Computed values

| Compound | Symmetry | System | Functional | Calculated band gap [eV] |
|---|---|---|---|---|
| TiNbCr4 | F-43m | - | DFT (r2SCAN) | 0.00 |
| VMo3N4 | P-6m2 | +1.2% shear strain between [0001] and [1-100] | PBEsol+DMFT | 0.00 |
| BeHgCuSe3 | Imm2 | on the lattice of BeHgCuS3 | DFT-PBEsol | 0.00 |
| Sc2AsSe | Pmmn | - | DFT (r2SCAN) | 0.00 |
| MgGaSiN3 | Cc | +2% biaxial strain in the (001) plane | optB88-vdW | 3.43 |
| RhPt | P4/nmm | - | HSE12 | 0.00 |
| SiSeBr2 | Pna2_1 | - | hybrid DFT (HSE06) | 4.63 |
| W2MoS4Te2 | Cm | 2D sheet, 2 layers | rev-vdW-DF2 | 0.50 |
| CaTiWO6 | P-31c | - | hybrid DFT (HSE06) | 4.91 |
| Tl3CrS3 | P2_1/m | - | hybrid DFT (HSE06) | 0.72 |
| Ta3WS6 | R3 | +2.4% uniaxial strain along [11-20] | hybrid DFT (HSE06) | 0.00 |
| Ra3Ga3N5 | C2/c | - | hybrid DFT (HSE06) | 1.88 |
| C6H5I2N | P212121 | +1% biaxial strain in the (010) plane | r²SCAN+D3(BJ)-ATM | 3.02 |
| KAg2PuCl6 | R-3 | - | hybrid DFT (HSE06) | 3.52 |
| Rb2SiP2 | Ibam | - | LAK | 1.66 |
| CaHf2Ir2 | I4/mmm | - | DFT-PBEsol | 0.00 |
| Mg2Pd3Cu3 | Pmmm | - | DFT (r2SCAN) | 0.00 |
| Y10PN | P2/m | +3% biaxial strain in the (001) plane | HISS | 0.00 |
| Ba2PtFeZn6 | Fm-3m | - | DFT (r2SCAN) | 0.00 |
| Mn2Te3Se | Pm | - | hybrid DFT (HSE06) | 0.00 |
| SiH | R-3m | - | PBE0 | 3.57 |
| KMg4Bi3 | P4/mmm | - | hybrid DFT (HSE06) | 0.81 |
| NiPdAu2O4 | C2/m | - | hybrid DFT (HSE06) | 0.37 |
| Ga3Al2P4As | R3m | +0.5% biaxial strain in the (0001) plane | hybrid DFT (HSE06) | 1.98 |
| CuMoTeO6 | P21212 | - | hybrid DFT (HSE06) | 3.51 |
| ZnCu3O4 | Pm-3m | - | vdW-DF3-opt1 | 0.00 |
| Fe7Al2 | P-3m1 | at 9 GPa | hybrid DFT (HSE06) | 0.00 |
| Ga2TeSH2 | P1 | - | rVV10 | 1.23 |
| HfZr2S2Se4 | P3m1 | at 3 GPa | HISS | 1.11 |
| SnGeSeTe | R3m | - | AM05 | 0.27 |
| CuSb2S4 | Fd-3m | - | hybrid DFT (HSE06) | 0.00 |
| BaCuAsS3 | Pbam | - | hybrid DFT (HSE06) | 2.26 |